Ti2PbCaO6 [Pmm2]
functional: DFT-r2SCAN
unit cell volume: 129.7 Å³
number of atoms in the cell: 10

NiAs-type ScTe
functional: DFT (LDA)
unit cell volume: 94.78 Å³
number of atoms in the cell: 4

Al2BaC2 [P-3m1]
functional: DFT-PBEsol
unit cell volume (Z = 1): 74.96 Å³
volume per atom: 14.99 Å³

Mn2ReCrH2 [C2/m]
functional: DFT-PBE
unit cell volume: 208.8 Å³
number of formula units Z: 4

AgRu2Rh [P3m1]
functional: AM05
unit cell volume (Z = 1): 56.81 Å³

ZnCoSr2N [P4/mmm]
functional: DFT-r2SCAN
unit cell volume: 105.9 Å³
number of atoms in the cell: 5

β-PtO2
functional: DFT (LDA)
unit cell volume: 62.26 Å³
number of atoms in the cell: 6

Ni3CoFe3 [Imm2]
functional: MEAM (force field)
unit cell volume (Z = 2): 160.1 Å³

Sn3SiO8 [C2/m]
functional: MACE-MPA-0+D3(BJ) (machine-learned potential)
unit cell volume: 266.7 Å³
number of formula units Z: 2
volume per atom: 11.11 Å³

TiZrSc [P-6m2]
functional: DFT-r2SCAN
unit cell volume: 64.23 Å³
number of atoms in the cell: 3

IrRh3Ca2 [R-3m]
functional: DFT-r2SCAN
unit cell volume (hexagonal axes, Z = 3): 317.5 Å³
volume per atom: 17.64 Å³

AlCuPd2 [Fmmm]
functional: HISS
unit cell volume (Z = 4): 217.6 Å³
volume per atom: 13.60 Å³

OsSc2 [I4/mmm]
functional: DFT-PBE
unit cell volume: 122.0 Å³
number of formula units Z: 2

AlGaSc2S6 [Cm]
functional: PET-MAD-S 1.6 (machine-learned potential)
unit cell volume (20 atoms): 407.4 Å³

TaNb2Si6 [C222]
functional: DFT-r2SCAN
unit cell volume: 261.1 Å³
number of atoms in the cell: 18

BeLiSb [F-43m]
functional: DFT-HSE06
unit cell volume: 200.5 Å³
number of formula units Z: 4
volume per atom: 16.71 Å³

SiO2 [P-3m1]
functional: HSE06+D3(BJ)
unit cell volume (Z = 1): 27.39 Å³

InPtEu [Pnma]
functional: PBE+U
unit cell volume: 294.5 Å³
number of atoms in the cell: 12

Ga5NPAs3 [Cm]
functional: GFN1-xTB (tight binding)
unit cell volume (Z = 2): 420.4 Å³

AlZrSe [P4/nmm]
functional: DFT-r2SCAN
unit cell volume (6 atoms): 119.3 Å³

Ga3Al3Pd4 [Pc]
functional: PET-OMAD-S (machine-learned potential)
unit cell volume: 317.7 Å³
number of atoms in the cell: 20

InAgAu2 [I-4m2]
functional: DFT-r2SCAN
unit cell volume: 146.8 Å³
number of atoms in the cell: 8

HfZr3O8 [P4/mmm]
functional: DFT-r2SCAN
unit cell volume: 131.2 Å³
number of formula units Z: 1

Sn4AgPt3Ba2 [P-4m2]
functional: DFT-r2SCAN
unit cell volume: 247.1 Å³
number of atoms in the cell: 10
volume per atom: 24.71 Å³